Q: What does DFT (PBEsol) give for YMoGe (space group P4/nmm) (on the lattice of YTaGe)?
A: The lowest ω_opt(Γ) (< 0 if imaginary) is 75.22 cm⁻¹.

Task: estimate the r2SCAN meta-GGA result for interstitial Na in amorphous Zr2Al2O7 (mean over sites, Fermi level at the valence band's top, against bcc Na) (remark: the same calculation in HSE06 failed its lab check; a learned potential made the glass).
Answer: ΔE_f (charge state +1) -3.44 eV and ΔE_f (charge state 0) 0.19 eV

Q: What does r2SCAN meta-GGA give for cubic Y12Cu6In (space group No. 204)?
A: The elastic modulus c11 is 97.0 GPa, the elastic modulus c12 is 39.4 GPa and the elastic modulus c44 is 32.1 GPa.

Q: What does r2SCAN meta-GGA give for Rb2MoO2F4 (space group Cmc21)?
A: The formation energy relative to the convex hull is 0.0 meV/atom, the cohesive energy per atom is 4.61 eV per atom and the ρ is 4.15 g/cm^3.